Computed values

LiPrSb (space group P4/nmm, tetragonal) | ab initio molecular dynamics (r²SCAN, at a learned potential's melting point) | solid-phase volume V_s at the calculated T_m (AIMD) 28.13 Å^3/atom